Within r2SCAN with independent particles and HSE06's gap, at 589 nm, Ca7SnGe12O32 [Cm] (gap: HSE06, wavelength: 589, thickness: 500) is found to have a refractive index at 589 nm (for photon energies below the direct gap) of 1.91 and a birefringence at 589 nm (if below the direct band gap) of 0.033.